Q: What does r²SCAN give for orthorhombic Ti4NbAl [Cmcm]?
A: The g(EF) is 0.39 per eV per atom.

Task: estimate the r²SCAN result for tetragonal RhPt2Cu [P4/mmm].
Answer: g(EF) 0.79 per eV per atom

Q: What does r²SCAN give for BaNi2Al5 [Immm]?
A: The g(EF) is 0.31 per eV per atom.

Q: What does r²SCAN give for orthorhombic Sc5Mg3 [Cmmm]?
A: The g(EF) is 1.11 per eV per atom.

Q: What does r²SCAN give for rhombohedral Rh2PtSn4 [R-3m]?
A: The g(EF) is 0.36 per eV per atom.

Task: estimate the r²SCAN result for rhombohedral NiAgZn2 [R-3m].
Answer: g(EF) 0.41 per eV per atom

Q: What does r²SCAN give for tetragonal La2Rh3CuAs4 [P-4m2]?
A: The g(EF) is 0.42 per eV per atom.

Q: What does r²SCAN give for tetragonal Fe4Rh5 [I4/mmm]?
A: The g(EF) is 0.81 per eV per atom.

Q: What does r²SCAN give for BaNiCuAl5 [Imm2]?
A: The g(EF) is 0.29 per eV per atom.

Task: estimate the r²SCAN result for orthorhombic HfFeCo [Imma].
Answer: g(EF) 0.62 per eV per atom

Q: What does r²SCAN give for tetragonal RhGaAl4 [I41/amd]?
A: The g(EF) is 0.30 per eV per atom.

Q: What does r²SCAN give for SrSn [Cmcm]?
A: The g(EF) is 0.37 per eV per atom.